Computed values

Al2O3 glass, Va_O, average over sites, Fermi level at the valence band maximum, referenced to the O2 molecule by DFT-HSE06 (remark: this method failed its lab check; a learned potential made the glass) -> E_f (q = +2) -1.95 eV, E_f (q = +1) 2.52 eV, E_f (q = 0) 5.91 eV, E_f (q = -1) 11.62 eV, E_f (q = -2) 16.66 eV